crystal & space group & system & theory & remark & result \\
\hline
Cd2Sn7Te10 & R-3m, No. 166 & - & r2SCAN & - & volume 33 A^3/atom \\
orthorhombic silicon diarsenide & - & - & r2SCAN+rVV10 & - & mean vibrational wavenumber of the Si sublattice 340 1/cm; mean vibrational wavenumber of the As sublattice 167 1/cm \\
Y2Co3Ge & P63/mmc & - & r2SCAN & - & volume 16 A^3/atom \\
HgI6Rb & C2/m, No. 12 & - & r2SCAN+rVV10 & - & density of states at the Fermi level with spin-orbit coupling 0.11 per eV per atom \\
Hf3CoAl3Ge2 & P-62m & - & r2SCAN & - & product of resistivity and electron mean free path along the least favourable axis 24.3 ×10⁻¹⁶ Ω m²; degree of transport spin polarisation -16 % \\
BiScSe3 & P21/m, No. 11 & - & HSE06 + spin-orbit coupling & - & electrical conductivity per relaxation time σ/τ of the undoped material at 600 K 0.0015 ×10¹⁸ per Ω m s; electrical conductivity per relaxation time σ/τ of the undoped material at 900 K 0.037 ×10¹⁸ per Ω m s \\
CuGaLaZn2 & Imm2, No. 44 & - & r2SCAN & - & mean Bader effective charge Q_B of La 1.53 e; mean Bader effective charge Q_B of Cu -0.61 e; mean Bader effective charge Q_B of Zn -0.31 e; mean Bader effective charge Q_B of Ga -0.30 e \\
AuBaFS & Cmme, No. 67 & Eu substitutional on Ba (EuBa) & DD-RSH-CAM & - & ε(0/+) − E_v 0.59 eV; E_c − ε(0/+) 2.56 eV \\
Co3Ta & R-3m, No. 166 & - & r2SCAN & - & absorptive part of the interband relative permittivity at 3 eV 30; absorptive part of the interband relative permittivity at 5 eV 11 \\
AlO4ScZn & R3m, No. 160 & -2.4% uniaxial strain along [0001] & PBEsol & - & frequency of the lowest Γ-point optical mode (negative values denote imaginary frequencies) 109.8 1/cm; κ_l,avg (300 K) 15.01 W m-1 K-1; lattice thermal conductivity perpendicular to the c axis at 300 K 17.71 W m-1 K-1; lattice thermal conductivity in the c direction at 300 K 9.620 W m-1 K-1; isotopically pure lattice thermal conductivity κ_pure at 300 K, averaged over x, y and z 15.26 W m-1 K-1 \\
amorphous Ga0.52Si0.28W0.2O1.94 & - & - & r2SCAN+rVV10 & a learned potential made the glass; the cells have voids & minimum thermal conductivity κ_min at 300 K from the Cahill model 0.72 W m-1 K-1; high-T Cahill-Watson-Pohl minimum thermal conductivity 0.77 W m-1 K-1; longitudinal speed of sound 3.88 km/s; v_T 2.22 km/s \\
HfZrO4 & Pc & Cu migration by the interstitial mechanism, ordered ferroelectric, charge +1 & HSE06 & - & migration barrier along [1 0 0] 1.13 eV \\
Cl6InMgSc & P-31c, No. 163 & - & r2SCAN+rVV10 & - & conduction-band effective mass 4.60 m_0 \\
MgZr2Ir2 & Immm & - & r2SCAN & - & nearest-neighbour Mg–Ir distance 2.65 Å; nearest-neighbour Zr–Ir distance 2.72 Å \\
Ga3Ru4Sc & Pmmm, No. 47 & - & r2SCAN & - & magnetisation μ_0M 0.11 T; Fermi-level spin polarization -31 % \\
silver orthogermanate & P-1, No. 2 & - & r2SCAN & - & Ag 4d electron count per atom (filled states) 9.8; DOS-weighted average of E − E_VBM over occupied Ag 4d states -2.65 eV; Ge 4s electron count per atom (filled states) 0.5; DOS-weighted average of E − E_VBM over occupied Ge 4s states -8.00 eV; Ge 4p electron count per atom (filled states) 1.0; DOS-weighted average of E − E_VBM over occupied Ge 4p states -5.09 eV \\